At the DFT (r2SCAN) level, PtTeO4 (C2/c) shows a B0 of 38 GPa.

At the DFT (r2SCAN) level, Ca2PdSn8 (P4/mmm) shows a B0 of 55 GPa.

At the DFT (r2SCAN) level, TaGa3 (I4/mmm) shows a B0 of 143 GPa.

According to DFT (r2SCAN), Sr2Ru2O7 (Fd-3m) has a B0 of 162 GPa.

At the DFT (r2SCAN) level, V10Ge3Si3 (Fmm2) shows a B0 of 157 GPa.

According to DFT (r2SCAN), pyrite-type rhodium diselenide has a B0 of 123 GPa.

According to DFT (r2SCAN), Sr2PdPt2 (Immm) has a B0 of 85 GPa.

At the r2SCAN+rVV10 level, In4Se5 (C2) shows a B0 of 31 GPa.

At the DFT (r2SCAN) level, BaCuAsF (P4/nmm) shows a B0 of 62 GPa.

According to MACE-MPA-0 (machine-learned potential), Cd3GeO (Pm-3m) has a B0 of 93 GPa.

According to DFT (r2SCAN), Sc4RhCu2In (R-3m) has a B0 of 98 GPa.

At the DFT (r2SCAN) level, TiCu5Zn4 (P4/mmm) shows a B0 of 136 GPa.

At the DFT (r2SCAN) level, Ni6GaSi (P4/mmm) shows a B0 of 220 GPa.

According to DFT (r2SCAN), Sr5CaO6 (C2/m) has a B0 of 96 GPa.

At the DFT (r2SCAN) level, Sc2NbB6 (P6/mmm) shows a B0 of 231 GPa.

According to r2SCAN+rVV10, Ba2SiSe2S2 (P21/m) has a B0 of 32 GPa.

According to DFT (r2SCAN), lithium metagermanate (C2/c) has a B0 of 127 GPa.

According to DFT (r2SCAN), Ti2Co3Ir2Pt (C2/m) has a B0 of 268 GPa.

According to r2SCAN+rVV10, Cs2K2Ni3F10 (I4/mmm) has a B0 of 64 GPa.

At the DFT (r2SCAN) level, CaPdCuSi2 (I-4m2) shows a B0 of 109 GPa.

At the r2SCAN+rVV10 level, C16H12Cl2CoN8 (P-1) shows a B0 of 20 GPa.

According to DFT (r2SCAN), YbPo (Fm-3m) has a B0 of 37 GPa.

According to DFT (PBEsol), Al7P5As2 (R3m) has a B0 of 82 GPa.

At the r2SCAN+rVV10 level, LaTlSn2 (P4/mmm) shows a B0 of 59 GPa.